Formula, Symmetry, System, Functional, Surface electron affinity [eV]
C2H2AgClN2S2, "P212121, orthorhombic", "(001) surface, H-terminated, with N beneath, from the bulk band edges", r2SCAN+rVV10, 3.45
MgAlON, Pca21, "(010) surface, ending in MgO over AlN, from the bulk band edges", HSE06, 0.49